PbSnTe2 (P4/mmm, No. 123) / r²SCAN+rVV10 / electron density of states mass 0.31 m_e / effective density of conduction states at 300 K 4.4e+18 per cm³ / distance to the next conduction band 0.00 eV / hole mass 0.039 m_e / hole density of states mass 0.052 m_e / effective density of valence states at 300 K 3e+17 per cm³; vs lab value: Pb0.50Sn0.50Te (alloy, NaCl type, Fm-3m): hole mass = 0.385 m_e (4.5e+20 carriers per cm³, 77 K, susceptibility mass, p-type, Drude fit, infrared reflectivity)
Na3Ca3AlP4 (P6_3mc, No. 186) / r²SCAN (remark: without LO-TO splitting) / highest zone-center phonon 421 cm⁻¹
ScNi4B4 (P4_2/nmc, No. 137) / r²SCAN / electrons per atom (filled shells, Sc 3d) 1.8 / band centre from the Fermi level (filled shells, Sc 3d) -2.86 eV / electrons per atom (filled shells, Ni 3d) 8.7 / band centre from the Fermi level (filled shells, Ni 3d) -2.93 eV / electrons per atom (filled shells, B 2p) 2.7 / band centre from the Fermi level (filled shells, B 2p) -4.88 eV
V2O5 (C2/c, No. 15) / r²SCAN+rVV10 / bulk modulus 37 GPa; vs lab value: V2O5 (Pmmn): bulk modulus = 50 GPa
SrPuIrO6 (P-31c) / r²SCAN / distance to the next valence band of its spin 0.01 eV
HfGeO4 (I41/a), electrons / HSE06 + SOC / Seebeck coefficient at 600 K (doping 1e+18 per cm³) -698 μV/K / Seebeck coefficient at 600 K (doping 1e+19 per cm³) -499 μV/K / Seebeck coefficient at 600 K (doping 1e+20 per cm³) -304 μV/K / Seebeck coefficient at 600 K (doping 1e+21 per cm³) -129 μV/K
CaSc2O4 (Pnma, No. 62), +4.5% uniaxial strain along [010] / PET-OMAD-S (machine-learned potential) / energy relative to the unstrained cell 19.57 meV/atom / uniaxial stress, positive in tension 11.64 GPa
BaV2TeO8 (P2_1/c, No. 14) / r²SCAN / elastic constant (C46) -1.6 GPa
Cs2LiLa(BO3)2 (Pbcm), at 300 K / r²SCAN / cubic forces at classical thermal displacements percent of harmonic 16
Ca3PdSi3 (Cmcm, No. 63) / r²SCAN / resistivity times mean free path along worst axis 106 ×10⁻¹⁶ Ω m²
La2CuAlSe5 (Cmc2_1, No. 36) / r²SCAN / field gradient Vzz (Cu) 3.75 ×10²¹ V/m² / field gradient's asymmetry (Cu) 0.03 / quadrupole coupling size (Cu) 20.0 MHz / highest NQR line (Cu) 9.99 MHz / field gradient Vzz (Al) -0.32 ×10²¹ V/m² / field gradient's asymmetry (Al) 0.26
La2Ni4Sb3As (P-4m2) / r²SCAN / density 8.11 g/cm³